Simulation summary

Compound & Space group & Method & log-log slope of magnetic moment versus volume & Bulk modulus −V(∂P/∂V) [GPa] \\
\hline
Hf3ZrFe4 & P4/mmm & r2SCAN meta-GGA & 4.88 & 145 \\
Ni4PdPt & Pmmm & r2SCAN meta-GGA & 0.67 & 209 \\
orthorhombic Al8Ir2Mo & Immm & r2SCAN meta-GGA & 0.69 & 159 \\
tetragonal Co4Ti3Zr & P4/mmm & r2SCAN meta-GGA & 2.19 & 149 \\